Q: What does r²SCAN+rVV10 with HSE06 band edges give for Aea2 Si2CN4(100) on Fm-3m SrO(100)?
A: The barrier height for holes going from Si2CN4 to SrO is -0.836 eV and the barrier height for electrons going from SrO to Si2CN4 is 0.158 eV.

Task: estimate the r2SCAN result for zinc-blende InSb [F-43m] (-1.2% uniaxial strain along [001]).
Answer: κl,avg (300 K) 16.32 W/(m K), κ_lat ⊥ c at 300 K 16.42 W/(m K), c-axis lattice thermal conductivity at 300 K 16.13 W/(m K) and isotopically pure lattice thermal conductivity κ_pure at 300 K, averaged over x, y and z 16.44 W/(m K)
In the lab, unstrained InSb (F-43m) shows a thermal conductivity of 0.18 W/(cm K) (300 K). In the lab, unstrained InSb (cubic, F-43m) shows a thermal conductivity of 0.17 W/(cm K) (300 K). In the lab, unstrained InSb (sphalerite, F-43m) shows a thermal conductivity of 16 W/(m K) (300 K).

Task: estimate the HSE06 result for an oxygen–fluorine defect pair (O_i–F_O) in monoclinic gallium sesquioxide (remark: the host may rearrange around F_O–O_i(+2)).
Answer: total magnetization for charge state q = +2 1 μ_B

Q: What does HSE12 give for the (110) surface of Zn2OS [I-42d] (3.5 Å film) (remark: doubtful: it includes the strain energy of another functional's geometry)?
A: The surface energy σ is 0.40 J m-2.

Q: What does PBEsol give for PdSi2 [#225]?
A: The atomic volume is 15.9 Å3/atom.

Q: What does PBEsol give for PdPt2Sc2Zr [#15]?
A: The mean density of states in a window of roughly ±0.4 eV centred on EF is 0.526 states/eV per atom, the GH is 44.76 GPa, the Hill-averaged Young's modulus is 121.7 GPa, the frequency of the highest optical mode at Γ in the computed cell is 237.7 cm-1, the Voigt-Reuss-Hill Poisson ratio ν_VRH is 0.359 and the polycrystalline P-wave velocity is 4.458 km s⁻¹.

Q: What does HSE06 on a learned potential's paths give for Ca migration by the interstitial mechanism in Ca2Bi2O7 [Imma] (charge: 2, path: the easiest)?
A: The migration energy ΔEm is 0.54 eV.

Task: estimate the PBEsol result for Co3Ni [#47].
Answer: formation enthalpy 0.01 eV/atom

Task: estimate the r²SCAN+U result for B4NiO10Sc2 [#14].
Answer: electron DOS effective mass 6.1 m_e, effective density of states in the conduction band at 300 K 3.8e+20 cm⁻³, energy offset of the next same-spin conduction band 0.00 eV, E_CBM(opposite spin) − E_CBM 0.26 eV, hole effective mass 5.3 m_e and valence-band density-of-states effective mass 3.3 m_e

Q: What does r²SCAN+U give for F6InLiMn [#102]?
A: The distance to the convex hull is 16 meV/atom and the crystal density is 4.28 g/cc.
Experiment gives F6InLiMn (hexagonal, LiFeInF6 type) a density of 4.45 g/cm³ (directly measured density).

Task: estimate the r²SCAN+rVV10 result for BaIr [#194].
Answer: plasma frequency ωp 2.83 eV, rms Fermi velocity ⟨v_F²⟩^(1/2) 4.11 ×10⁵ m/s, ρλ 28.4 ×10⁻¹⁶ Ω m², minimum plasma frequency 1.49 eV, Drude plasma energy (maximum over directions) 3.30 eV and figure of merit ρλ along the optimal transport axis 20.3 ×10⁻¹⁶ Ω m²

Task: estimate the r2SCAN result for the (101) surface of YRhGa [Pnma] (ending in YRh over Y).
Answer: surface energy σ 1.32 J m-2

Task: estimate the HISS result for Co2Nb [#194] (-1.6% biaxial strain in the (0001) plane).
Answer: calculated bandgap energy 0.00 eV
When unstrained Co2Nb (MgCu2 type, Fd-3m) is measured, the band gap is 0 eV (a metal, no gap).

Q: What does HSE06 give for Au6Cs3RbS5 [#157]?
A: The calculated smallest direct gap is 3.12 eV, the calculated band gap with SOC is 2.99 eV and the calculated smallest direct gap including spin–orbit coupling (SOC) is 3.03 eV.

Q: What does r²SCAN+rVV10 with HSE06 band edges give for As on S's site in beta-GaS [P63/mmc]?
A: The zero-phonon line for electron capture in charge state 0 is 1.78 eV, the relaxation energy E_rel (electron capture, initial charge 0) is 0.34 eV, the mean energy of the phonons coupled to electron capture by a center of charge 0 is 23 meV, the lower bound on the Huang–Rhys factor S for electron capture in charge state 0 is 14.9, the classical barrier for nonradiative electron capture in the 0 charge state is 1.53 eV and the luminescence peak if a centre of charge 0 captures an electron radiatively is 1.44 eV.

Task: estimate the r2SCAN result for BiKLi6O6 [#166] (at 300 K).
Answer: lattice thermal conductivity along the a axis 7.3 W/(m K), b-direction phonon thermal conductivity kph 7.3 W/(m K) and phonon thermal conductivity parallel to c 7.5 W/(m K)

Task: estimate the r2SCAN result for MnPdZr2 [#123].
Answer: nearest-neighbour bond length d(Zr–Pd) 2.91 Å and nearest-neighbour bond length d(Zr–Mn) 2.92 Å

Task: estimate the G0W0@HSE06, with spin-orbit coupling where it matters, at 300 K result for O6Ra2SnTi [#225] (start: HSE06, carriers: holes).
Answer: m*_DOS (holes, G0W0) 2.17 m_e

Task: estimate the r2SCAN result for NiPt6Al [Fmmm].
Answer: formation enthalpy -0.34 eV/atom

Q: What does r2SCAN give for La2Pt4Si3Ti [#115]?
A: The bulk elastic modulus is 150 GPa.

Q: What does r²SCAN+rVV10 give for gallium sesquitelluride [#9] (at 600 K)?
A: The κL along a in a single 100 nm grain is 1.2 W/(m K), the b-axis lattice thermal conductivity of a single 100 nm grain is 0.90 W/(m K) and the phonon thermal conductivity in the c direction inside one 100 nm grain is 1.3 W/(m K).

Q: What does PET-OMat-S (machine-learned potential) give for CoPdNi4 [P3m1]?
A: The atomic volume is 11.7 Å3/atom.

Task: estimate the HSE06 result for a vacant magnesium site (Va_Mg) in trigonal trimagnesium dibismuthide (site 1a at 0 0 0).
Answer: (0/-) thermodynamic transition level above the valence band edge 0.00 eV, (0/-) thermodynamic transition level below the conduction band edge 0.24 eV, (-/2-) thermodynamic transition level above the valence band edge 0.01 eV and (-/2-) thermodynamic transition level below the conduction band edge 0.23 eV

Task: estimate the PBEsol result for ZrMoS4 [Pmmn] (remark: doubtful: it includes the strain energy of another functional's geometry).
Answer: formation enthalpy -1.09 eV/atom

Task: estimate the r2SCAN result for the (N_S + S_N) defect complex in Mg4N12P6S [#217] (charge: 0).
Answer: site-exchange energy for two neighboring atoms 5.15 eV

Q: What does r2SCAN give for P14SrZn [#62]?
A: The calculated bandgap energy is 1.35 eV.

Q: What does r2SCAN give for LaMg3P3 [#148]?
A: The distance to the convex hull is 38 meV/atom, the atomization energy per atom is 3.82 eV/atom and the crystal density is 3.02 g/cc.

Task: estimate the an independent-particle absorption spectrum (r²SCAN+rVV10, shifted to HSE06's gap) result for BaLi2Nb4O8 [#11].
Answer: calculated absorption onset relative to the band gap 0.17 eV, optical birefringence at 589 nm 1.509 and index of refraction n for 589 nm light 3.25

Q: What does AM05 give for Ba5Se4Te [Immm]?
A: The calculated lowest direct bandgap is 1.825 eV.

Q: What does r2SCAN give for CrMnS4Zn [#74]?
A: The shear modulus G is 31.8 GPa, the modulus of elasticity is 85.2 GPa, the Poisson ratio (ν) is 0.34, the crystal density is 3.93 g/cc, the bulk modulus is 89.4 GPa and the universal anisotropy is 1.7.

Task: estimate the r2SCAN result for CaLa2MgRu [P4/mmm].
Answer: interband contribution to ε2 at 3 eV 8.0 and interband contribution to ε2 at 5 eV 4.6

Task: estimate the r2SCAN result for Cr2Na2Se6U [#12].
Answer: hole effective density of states (Nv) at 300 K 1.1e+20 cm⁻³, splitting between the top valence band and the next same-spin band 0.08 eV and absolute VBM↑–VBM↓ separation 0.79 eV